compound, symmetry, system, theory, ΔE_H* (anion site) [eV]
(001) monoclinic NiCr2O7 surface, No. 4, on: anion, r²SCAN+U, -0.95